Computed values

With PBEsol, we obtain for Ag4GeSb3 [Pm-3m] a volume of the conventional unit cell of 176.4 Å³ and a number of atoms in the cell of 8. With r2SCAN, we obtain for the cesium manganese iron arsenide CsMnFeAs$_{2}$ [#66] a volume of the conventional unit cell of 511.6 Å³, a number of formula units Z of 4 and a volume per atom of 25.58 Å³. With r2SCAN, we obtain for the barium ruthenium oxide BaRu$_{2}$O$_{7}$ [#5] a volume of the conventional unit cell (20 atoms) of 269.2 Å³. With r2SCAN, we obtain for the cadmium copper silicide CdCuSi [#216] a volume of the conventional unit cell (12 atoms) of 211.3 Å³ and a volume per atom of 17.61 Å³. Calculations on GeO$_{8}$PbSi$_{2}$ [#5] with MACE-MPA-0+D3(BJ) (machine-learned potential) yield a volume of the conventional unit cell (Z = 2) of 358.6 Å³. With r2SCAN, we obtain for the manganese aluminum boride MnAl$_{8}$B$_{18}$ [#166] a volume of the conventional unit cell (hexagonal axes, 81 atoms) of 683.6 Å³. With HSE06, we obtain for ZrSnO4 [I-4m2] a volume of the conventional unit cell of 168.0 Å³ and a number of atoms in the cell of 12. With HSEsol, we obtain for MgZnS2 [P3m1] a volume of the conventional unit cell of 83.05 Å³ and a number of atoms in the cell of 4. With r²SCAN+D3(BJ), we obtain for Mo$_{3}$SSe$_{4}$Te [#8] a volume of the conventional unit cell (Z = 2) of 377.3 Å³. With PBE+D3(BJ), we obtain for Nb$_{4}$S$_{5}$Se$_{3}$ [#156] a volume of the conventional unit cell (12 atoms) of 235.6 Å³. Calculations on BaMg$_{3}$Ga$_{2}$ intermetallic [#12] with MS2 yield a volume of the conventional unit cell (24 atoms) of 607.9 Å³. Calculations on Hf$_{3}$Se$_{8}$Ta$_{2}$Te$_{2}$ [#156] with r²SCAN+D3(BJ) yield a volume of the conventional unit cell (Z = 1) of 371.9 Å³. With HSE06, we obtain for Bi$_{2}$La$_{4}$Mn$_{2}$O$_{4}$Te [#139] a volume of the conventional unit cell of 587.6 Å³ and a number of atoms in the cell of 26. Calculations on the tantalum molybdenum carbide Ta$_{5}$MoC$_{6}$ [#12] with PET-OMat-S (machine-learned potential) yield a volume of the conventional unit cell of 266.5 Å³, a number of atoms in the cell of 24 and a volume per atom of 11.10 Å³. With PBE, we obtain for V2FeB6 [P6/mmm] a volume of the conventional unit cell of 68.94 Å³ and a number of atoms in the cell of 9. Calculations on Pd2Te [Cmcm] with vdW-DF-cx yield a volume of the conventional unit cell of 238.9 Å³ and a number of atoms in the cell of 12. Calculations on the bismuth copper sulfide Bi$_{5}$CuS$_{8}$ [#5] with r²SCAN+rVV10 yield a volume of the conventional unit cell of 677.9 Å³ and a number of formula units Z of 2. With PBEsol, we obtain for the cadmium cobalt oxide CdCoO$_{2}$ [#123] a volume of the conventional unit cell (Z = 1) of 45.36 Å³. Calculations on C$_{3}$NTi$_{2}$W$_{2}$ [#42] with MACE-MPA-0 (machine-learned potential) yield a volume of the conventional unit cell of 329.9 Å³, a number of atoms in the cell of 32 and a volume per atom of 10.31 Å³. Calculations on BaSrZn2Sn2 [P-3m1] with PBEsol yield a volume of the conventional unit cell of 172.3 Å³, a number of formula units Z of 1 and a volume per atom of 28.71 Å³. Calculations on C34H42N6NiS4 [P-1] with PET-OMAD-S+D3(BJ) (machine-learned potential) yield a volume of the conventional unit cell (87 atoms) of 833.8 Å³. With rev-vdW-DF2, we obtain for VMoTe4 [P-6m2] a volume of the conventional unit cell of 151.1 Å³ and a number of formula units Z of 1. Calculations on CSb$_{3}$Th$_{5}$ [#193] with r2SCAN yield a volume of the conventional unit cell of 486.4 Å³, a number of formula units Z of 2 and a volume per atom of 27.02 Å³. Calculations on the gallium niobium oxide GaNbO$_{4}$ [#26] with SevenNet-0 (machine-learned potential) yield a volume of the conventional unit cell (12 atoms) of 206.6 Å³ and a volume per atom of 17.21 Å³. Calculations on the strontium zirconium tin oxide Sr$_{2}$ZrSnO$_{6}$ [#87] with rigid-ion Morse (force field) yield a volume of the conventional unit cell (Z = 2) of 275.0 Å³. With LDA, we obtain for the barium hafnium zirconium oxide Ba$_{2}$HfZrO$_{6}$ [#225] a volume of the conventional unit cell of 567.3 Å³ and a number of atoms in the cell of 40. Calculations on the titanium antimonide Ti$_{2}$Sb [#194] with HSE06 yield a volume of the conventional unit cell of 107.0 Å³ and a number of formula units Z of 2. With vdW-DF2, we obtain for NdB4 [P4/mbm] a volume of the conventional unit cell of 223.6 Å³ and a number of formula units Z of 4. Calculations on the thallium lithium indium chloride Tl$_{2}$LiInCl$_{6}$ [#164] with PBE yield a volume of the conventional unit cell of 285.4 Å³, a number of atoms in the cell of 10 and a volume per atom of 28.54 Å³. With PET-OMat-S (machine-learned potential), we obtain for the lanthanum tantalum selenide LaTaSe$_{4}$ [#36] a volume of the conventional unit cell (Z = 4) of 642.2 Å³. With r2SCAN, we obtain for HfTiIr$_{4}$Ga$_{2}$ intermetallic [#65] a volume of the conventional unit cell of 239.3 Å³, a number of formula units Z of 2 and a volume per atom of 14.95 Å³. With PBEsol, we obtain for K2PdCl4 [P4/mmm] a volume of the conventional unit cell (7 atoms) of 199.7 Å³ and a volume per atom of 28.53 Å³.